First-principles data

YB6 (yttrium hexaboride) in Pm-3m, No. 221 by vdW-DF2 → unit cell volume (Z = 1) 70.14 Å³
Al2 C2 Ti1 V3 in P3m1, No. 156 by r2SCAN → conventional cell volume 98.08 Å³, number of formula units Z 1
Ag3 In3 Sb1 Sn1 in Pm, No. 6 by r2SCAN → unit cell volume (Z = 1) 191.5 Å³
Bi1 Cu2 Sn1 in P-6m2, No. 187 by PBEsol → unit cell volume (4 atoms) 78.63 Å³, volume per atom 19.66 Å³
Heusler NbCo2Sn by vdW-DF-cx → unit cell volume (Z = 4) 230.1 Å³, volume per atom 14.38 Å³
Au1 Ba2 Cu1 in P6_3/mmc, No. 194 by PBEsol → unit cell volume (Z = 2) 288.4 Å³
ZrTiSi2O8 in I-4m2 by HSE06 → cell volume 246.6 Å³, number of formula units Z 2, volume per atom 10.27 Å³
Cd2 Hg1 S6 Zn3 in P3m1, No. 156 by vdW-DF-C09 → cell volume V (Z = 1) 262.7 Å³
Nb4VRu5 in P4/mmm by PBEsol → volume of the conventional unit cell 150.1 Å³, number of formula units Z 1
C10H10N5O6V in P-1, No. 2 by r²SCAN+rVV10 → volume of the unit cell (Z = 2) 656.0 Å³, volume per atom 10.25 Å³
Au4 Ca1 Sr1 Zn2 in R-3m, No. 166 by r2SCAN → unit cell volume (hexagonal axes) 535.9 Å³, number of formula units Z 3
HoCrO3 in Pnma by r²SCAN+U → volume of the conventional unit cell (20 atoms) 216.2 Å³
Ir2 Li3 Sn3 in R3m, No. 160 by r2SCAN → conventional cell volume (hexagonal axes, 24 atoms) 393.1 Å³
Mg4 S9 in P1, No. 1 by r2SCAN → cell volume (Z = 1) 270.8 Å³
Au1 In2 in Fm-3m, No. 225 by r²SCAN-L → unit cell volume (12 atoms) 295.1 Å³
Al3 Co4 W1 in I4/mmm, No. 139 by PBEsol → cell volume V (Z = 2) 190.4 Å³, volume per atom 11.90 Å³
GaS (gallium monosulfide) in Pnnm, No. 58 by r2SCAN → unit-cell volume 182.7 Å³, number of formula units Z 4
Ge2SSe in R-3m by PBE → cell volume (hexagonal axes) 256.2 Å³, number of atoms in the cell 12, volume per atom 21.35 Å³
SiOI2 in P21 by PBE → volume of the conventional unit cell (8 atoms) 344.3 Å³
Ce1 Li8 O6 in R-3, No. 148 by r2SCAN → conventional cell volume (hexagonal axes) 434.2 Å³, number of atoms in the cell 45
Bi2 Sb2 Te3 in R-3m, No. 166 by r²SCAN+rVV10 → unit cell volume (hexagonal axes) 701.2 Å³, number of atoms in the cell 21
Ca1 Ru1 Zn2 in P4/mmm, No. 123 by HSE12+SOC → unit cell volume 69.64 Å³, number of formula units Z 1, volume per atom 17.41 Å³
Ge1 Hf1 Mn2 N4 in Cm, No. 8 by SevenNet-0 (machine-learned potential) (remark: not the ground state) → volume of the conventional unit cell 241.6 Å³, number of atoms in the cell 16
Au1 Mo1 Ti2 in Fm-3m, No. 225 by EAM (force field) → volume of the conventional unit cell (16 atoms) 281.5 Å³